gallium aluminum nitride (Ga3AlN4) (Pm) by r2SCAN with the gap of HSE06, with independent particles → highest principal refractive index at 532 nm 2.25